DFT results

NiTi₂S₄ (C2/m, No. 12)
functional: r²SCAN
volume of the conventional unit cell (14 atoms): 227.9 Å³